crystal	space group	functional	remark	r33^el [pm/V]	r51^el [pm/V]	r23^el [pm/V]	r13^el [pm/V]	r42^el [pm/V]
Ag₃NbSe₂S₂	Cmm2	r2SCAN and r2SCAN+rVV10	signs depend on the cell's orientation	0.92	-0.69	0.46	-0.69	0.47